SnSi2 (space group P-3m1) by revPBE -> cell volume V 153.4 Å³, number of formula units Z 2
RbLa2Ti2TaO10 (space group P21/c) by r2SCAN -> cell volume V 460.2 Å³, number of formula units Z 2
Ti2TaAl3 (space group Cmmm) by OFR2 -> cell volume V (12 atoms) 191.5 Å³
NbCo4Cu (space group F-43m) by r2SCAN -> cell volume V 291.8 Å³, number of formula units Z 4